Fe₄PSe₃ (space group #99) / r²SCAN+rVV10 / total spin moment: 0.00 μB/formula unit
Pt2InGaAl (space group P3m1) / r²SCAN+rVV10 / magnetic moment: 0.00 μB/formula unit
Ba₂BiAlSe₅ (space group #62) / r2SCAN meta-GGA / magnetic moment: 0.00 μB/formula unit
Ba₂ScRuO₆ (space group #225) / DFT-LDA (remark: not the ground state) / magnetic moment: 1.90 μB per formula unit